Calculated properties

the Ag-Au-Ga compound Ag3Au3Ga2 (#63) was studied in DFT (r2SCAN), where its ε2 at 3 eV excluding the intraband (Drude) term equals 6.5 and its ε2 at 5 eV excluding the intraband (Drude) term equals 4.2.

Within r2SCAN with HSE06 band edges, Vac_{In} in Rh2O3(II)-type In2O3 (in the growth that favours it most) (remark: further charges may be stable) is found to have a charge-state +3 formation energy (EF at the VB maximum) of 2.67 eV, a charge-state +2 formation energy (EF at the VB maximum) of 2.95 eV, a charge-state +1 formation energy (EF at the VB maximum) of 3.99 eV, a charge-state 0 formation energy (EF at the VB maximum) of 5.65 eV and a charge-state -1 formation energy (EF at the VB maximum) of 7.29 eV.

Holes in Y2(SO4)3 (R-3c) was studied in HSE06 + spin-orbit coupling (remark: The holes are so heavy that they may hop rather than move in bands, which the calculation assumes), where its Seebeck coefficient (1e+18 cm⁻³ doping, 600 K) equals 821 μV/K, its Seebeck coefficient (1e+19 cm⁻³ doping, 600 K) equals 623 μV/K, its Seebeck coefficient (1e+20 cm⁻³ doping, 600 K) equals 425 μV/K and its Seebeck coefficient (1e+21 cm⁻³ doping, 600 K) equals 228 μV/K.

La3Ni4Ga7 (C2/m) was studied in DFT (r2SCAN), where its density of states at the Fermi level equals 0.55 per eV per atom.

Cs4TaSb3N8 (P-4) was studied in B3LYP, where its calculated minimum vertical band gap equals 3.088 eV.

Within DFT (r2SCAN), CaO8P2Si (#12) is found to have a frequency of the strongest Raman-active phonon of 1083 cm⁻¹, an integrated intensity of the strongest Raman line as a percentage of the total of 23, a differential Raman cross section per unit volume of the strongest line of 28 ×10⁻⁹ per cm per sr, a total Raman efficiency S_tot of 120 ×10⁻⁹ per cm per sr and an average high-frequency dielectric constant ε∞ of 2.75.

C14H14Cl2N4Pb (#13) was studied in r2SCAN+rVV10, where its atomic volume equals 11.6 Å³ per atom.

Within DFT (r2SCAN), Ba2NbMoN5 (barium niobium molybdenum nitride) (#36) is found to have a dNN(Mo–N) of 1.76 Å, a dNN(Nb–N) of 1.82 Å and a dNN(Ba–N) of 2.74 Å.

Within r2SCAN+U, Li2CePuCl8 (lithium cerium plutonium chloride) (#10) is found to have an electron effective mass for density of states calculations of 17 mₑ, an effective conduction band density of states (300 K) of 1.8e+21 cm⁻³, an energy of the next same-spin conduction band above the lowest conduction band of 0.18 eV, a separation between Ec↑ and Ec↓ of 1.53 eV, a valence band DOS mass of 21 mₑ and an effective DOS Nv (T = 300 K) of 2.4e+21 cm⁻³.

Within r2SCAN shifted to the HSE06 gap, Ce2TaNbN6 (P21/c) is found to have a calculated absorption onset energy minus bandgap of 0.11 eV, a lowest photon energy with direct absorption coefficient α_dir ≥ 10 μm⁻¹ of 1.68 eV, an absorption coefficient at 589 nm from direct transitions of 45 per μm and a maximum theoretical PV efficiency for a 0.5-micrometer-thick absorber (direct absorption only) of 27.9 %.

the Mg-Ni-Rh-Ga compound MgNiRh4Ga2 (#123) was studied in DFT (r2SCAN), where its total magnetic moment per atom equals 0.29 Bohr magnetons per atom.

Within DFT (r2SCAN), the Fe-Co-Ni compound FeCo2Ni (#67) is found to have a shortest Co–Co distance of 2.47 Å and a dNN(Fe–Ni) of 2.47 Å.

Within DFT (LDA), a neutral Ga interstitial in Pd6Ga8Al (R-3) (30-atom cell, from the pure elements) (remark: doubtful: it includes the strain energy of another functional's geometry) is found to have a formation energy of 0.71 eV.

Ca2Rh3Sb (R-3m) was studied in DFT (LDA), where its calculated bandgap equals 0.00 eV.

Within DFT (r2SCAN), CuGd2KMo4O16 (#15) is found to have an electron occupation of the 3p subshell per potassium atom of 6.0, a potassium 3p band centre (filled states only, valence band top at zero) of -12.83 eV, an electron occupation of the 5d subshell per gadolinium atom of 1.1, a gadolinium 5d band centre (filled states only, valence band top at zero) of -5.45 eV, an electron occupation of the 4f subshell per gadolinium atom of 7.1 and a gadolinium 4f band centre (filled states only, valence band top at zero) of -4.84 eV.

Within MGGAC, AuCu6In (P-6m2) is found to have a density of electronic states g(E) within roughly 0.2 eV on either side of the Fermi level of 0.213 states/eV per atom.

TaN (tantalum nitride) (#189) was studied in PBEsol + spin-orbit coupling, where its resistivity temperature coefficient α at 300 K equals 0.44 % per K, its 77 K resistivity equals 1.2 μΩ-cm, its lowest 8 nm nanowire resistivity among the three axes at 300 K equals 29 μΩ-cm, its current-weighted MFP at 300 K equals 32 nm, its Drude lifetime τD at T = 300 K equals 41 fs and its electronic part of the thermal conductivity at 300 K derived from the electrical resistivity via the W–F law equals 64 W/m-K.

Within r2SCAN+rVV10, Cs3Nb2Cl9 (cesium niobium chloride) (#194) is found to have a K/G of 1.76, a longitudinal wave speed cL of 2.84 km s⁻¹, a vt of 1.62 km s⁻¹, an average sound speed v_avg of 1.80 km s⁻¹, a TD of 174 K and a κph,min of 0.36 W/m-K.

Within DFT (r2SCAN), the Fe-Ni-Pt-Ga compound FeNiPt4Ga2 (#123) is found to have a d(log moment)/d(log volume) of 0.73 and a modulus of hydrostatic compression of 207 GPa.

BrClF8Li2 (#81) was studied in DFT (r2SCAN), where its electron band mass equals 3.92 mₑ.

Within PET-MAD-S 1.6+D3(BJ) (machine-learned potential), Ca3SeC3 (Cmmm) (+1.5% uniaxial strain along [010], other dimensions held) is found to have a frequency of the lowest Γ-point optical mode (negative values denote imaginary frequencies) of 51.16 cm⁻¹.

Within DFT (r2SCAN), Ag2ScInS4 (silver scandium indium sulfide) (#82) is found to have a specific heat cv at 298 K of 0.364 kJ/(kg K).

the Mn-Rh-Zn compound MnRh3Zn4 (#123) was studied in DFT (r2SCAN), where its saturation magnetization equals 0.43 T and its spin polarization of the density of states at the Fermi level equals 1 %.

Within DFT (PBEsol), CdP4Si2Zn (#82) is found to have a frequency of the lowest Γ-point optical mode (negative values denote imaginary frequencies) of 78.98 cm⁻¹, an average electronic part of the relative permittivity of 11.07, a directionally averaged lattice thermal conductivity κL at 300 K of 15.29 W/m-K, a κ_lat ⊥ c at 300 K of 15.59 W/m-K, a c-axis κ_lat at 300 K of 14.69 W/m-K and an average κL at 300 K (isotopically pure) of 15.85 W/m-K.

Within DFT (r2SCAN), Ag2F2KN2NaO6 (#44) is found to have a mass density of 3.75 g/cm^3, a formation energy with respect to competing phases of 57 meV per atom and a cohesive energy per atom of 3.59 eV per atom.

CrCoGe (chromium cobalt germanide) (#194) was studied in DFT (r2SCAN), where its C_abs/V of a small sphere in water (400–700 nm) equals 15 μm²/μm³ and its C_abs/V of a small sphere in water (700–1350 nm) equals 6.1 μm²/μm³.

F6MgO2V2 (#5) was studied in r2SCAN+U, where its hole band mass in a direction inclined at 5° to [100] equals 11 mₑ and its hole effective mass along the b axis equals 11 mₑ.

Within DFT (r2SCAN), the La-Mg-Cu compound LaMg4Cu2 (#136) is found to have an average volume of lanthanum atoms by Bader partitioning of 26.2 Å3, an average volume of magnesium atoms by Bader partitioning of 9.1 Å3 and an average volume of copper atoms by Bader partitioning of 42.4 Å3.

The (10-10) face of Mg6Sn2Sb (magnesium tin antimonide) (#164) was studied in DFT (r2SCAN), where its work function φ equals 3.38 eV.

tetragonal FePt(100) grown on orthorhombic In4Te3(010) was studied in r2SCAN+rVV10 (remark: this method failed a lab check: work of separation), where its work of separation equals 2.11 J/m².

Ga2In2STe3 (#156) (+3% biaxial strain in the (0001) plane) was studied in PET-OMAD-S+D3(BJ) (machine-learned potential), where its E_strain equals 12.12 meV per atom and its mean in-plane stress (negative in compression) equals 2.153 GPa.

P-type transport in C6H5NO7PbS (#2) was studied in r2SCAN + spin-orbit coupling, where its (PF/τ)_max (300 K) equals 10 ×10¹⁰ W/(m K² s) and its (PF/τ)_max (600 K) equals 13 ×10¹⁰ W/(m K² s).